Calculated properties

half-Heusler MnNiSb [F-43m] by r2SCAN → magnetisation μ0M in r2SCAN 0.92 T
TcMnBr6 [P312] by r2SCAN → magnetisation μ0M in r2SCAN 0.00 T